DFT results

formula, space group, functional, result
Mo0.75W0.25Se2 on WSSe, -, r2SCAN+rVV10, binding energy 17.63 meV/Å²; spacing 3.541 Å; interface dipole 0.042 eV
TiNb5Rh6, "Immm, no. 71", r²SCAN, absorption of a small sphere in water (400 to 700 nm) 10 μm²/μm³; absorption of a small sphere in water (700 to 1350 nm) 3.1 μm²/μm³
YTaRu4Ge2, P4/mmm, HSE06, calculated least direct gap 0.61 eV
(10-11) MgPtSi surface, "P-62m, no. 189", r²SCAN, surface energy 1.14 J/m2